Computed values

[HSE06] Rh4Mo(110) surface (I4/m), 8.5 Å thick (remark: doubtful: it includes the strain energy of another functional's geometry): surface energy = 2.65 J m-2
[r2SCAN] CuSrAs (P63/mmc): average phonon frequency = 133 cm⁻¹, TD derived from the average phonon frequency = 256 K, max. phononic bandgap width = 0 cm⁻¹, zero-point energy = 24.8 meV/atom, constant-volume specific heat capacity at 298 K = 0.319 kJ/(kg K)
[r2SCAN] TiZr4Sc2 (R3m): paramagnetic Curie–Weiss temperature = 35 K
[r2SCAN] Li3O (Fd-3m): D_calc = 1.04 g/cm^3, energy above the convex hull of competing phases = 141 meV/atom, E_coh = 3.24 eV atom⁻¹, D(EF) = 0.04 per eV per atom